Computed values

Formula & Symmetry & Method & Electronic heat capacity coefficient [mJ/(mol K²)] \\
\hline
NiAgIn & Imma, No. 74 & PBEsol+DMFT & 3.543 \\
RhPt4Al5 & P4/m & PBEsol+DMFT & 8.50 \\